- Ba2SnTe3 (C2/c), at 1.5 GPa: r²SCAN (remark: doubtful) average electron effective mass 0.27 m_0
- NaLiRhF5 (C2/c): r²SCAN average electron effective mass 3.20 m_0
- CsInS2 (I4/mcm, no. 140): AM05 average electron effective mass 0.31 m_0
- Ca2Ga2O5 (Ima2, no. 46), (001)-plane biaxial strain: +2%: GGA-PBEsol average electron effective mass 0.29 m_0
- SnPbO2 (Pmn2_1, no. 31), (2+2) SL: LDA average electron effective mass 0.36 m_0
- ordered Sn0.25Ge0.5Si0.25S2 (P-4, no. 81): r²SCAN average electron effective mass 0.96 m_0
- WO3 (Pm-3m): GLLB-SC (remark: doubtful) average electron effective mass 0.35 m_0; vs measured: WO3 (P21/c): electron mass 0.9 m_e (298 K, approximate value)
- LiAuGa2S4 (I-4, no. 82): r²SCAN average electron effective mass 0.23 m_0
- SnPtS4 (P-3m1): optB88-vdW average electron effective mass 0.45 m_0
- Na2Cd3O4 (C2/m, no. 12): r²SCAN average electron effective mass 0.26 m_0
- BiGaO3 (Pcca, no. 54): HSE06 with spin-orbit coupling where it matters, over all directions average electron effective mass 0.40 m_0
- Li2BaSbH (Cmcm, no. 63): r²SCAN average electron effective mass 0.44 m_0
- ordered ZnS0.5Se0.5 (Cm, no. 8): LDA average electron effective mass 0.13 m_0
- NiV3O8 (C2, no. 5): r²SCAN+U average electron effective mass 30.00 m_0
- K3Li2PtF9 (P-3m1, no. 164): r²SCAN average electron effective mass 4.00 m_0
- betaII-Li2FeSiO4: r²SCAN+U average electron effective mass 0.71 m_0
- K4AuCl3 (Pm-3m, no. 221): EV93 average electron effective mass 0.71 m_0
- MgCd2S3 (Imm2, no. 44): r²SCAN average electron effective mass 0.22 m_0
- NaCaPbNbO6 (F-43m, no. 216): rev-vdW-DF2 average electron effective mass 0.31 m_0
- C10H24Ga2I6P2 (P-1, no. 2): r²SCAN+rVV10 average electron effective mass 2.40 m_0
- PbInClF2 (P2_1/m, no. 11): r²SCAN+rVV10 average electron effective mass 1.10 m_0
- BaScAgTe3 (Cmcm, no. 63): rVV10 (remark: doubtful: the gap is so narrow that the bands may be inverted) average electron effective mass 0.67 m_0
- Rb2TiSe3 (P-1, no. 2): r²SCAN+rVV10 average electron effective mass 9.10 m_0
- Zn10SeSTe8 (C222): GGA-PBEsol average electron effective mass 0.09 m_0
- wurtzite GaAs: r²SCAN+rVV10 average electron effective mass 0.06 m_0; vs measured: GaAs (F-43m): electron mass 0.07 m_e (300 K)
- AlBN2 (P3m1, no. 156): LAK (remark: doubtful) average electron effective mass 0.50 m_0
- Ba4Pd3ThO12 (R-3m, no. 166): r²SCAN average electron effective mass 8.60 m_0
- BBr3 (P6_3/m, no. 176): r²SCAN+rVV10 average electron effective mass 2.30 m_0
- SrCa2ZnF8 (P2/m): r²SCAN average electron effective mass 0.63 m_0
- LiBaHoTe3 (Cmcm, no. 63): r²SCAN+rVV10 average electron effective mass 0.43 m_0
- Tl3Nd2DySe6 (C2/m, no. 12): r²SCAN+rVV10 average electron effective mass 0.78 m_0
- Cu2ZrCl6 (R3): r²SCAN+D3(BJ) (remark: doubtful) average electron effective mass 2.88 m_0